Computed values

Bi₄Ge₄O₁₈BAs [P-1] | HSE06 | atomic volume: 15 Å³/atom
RbLi2Sb [Pmmn] | r²SCAN+rVV10 | atomic volume: 29 Å³/atom
CuAg [I4₁/amd] | SevenNet-l3i5 (machine-learned potential) | atomic volume: 15 Å³/atom
RuTiSr₄O₈ [Cmmm] | r²SCAN | atomic volume: 14 Å³/atom
ordered Ba₁.₅Sr₀.₅Sn [Ibam] | r²SCAN | atomic volume: 44 Å³/atom
ZrRhCoTe₆ [Pm] | r²SCAN+rVV10 | atomic volume: 26 Å³/atom
2H-SnS2 [P-3m1] | r²SCAN | atomic volume: 25 Å³/atom
Cr₂YSi₂ [I4/mmm], -1% biaxial strain in the (001) plane | GGA-PBEsol | atomic volume: 16 Å³/atom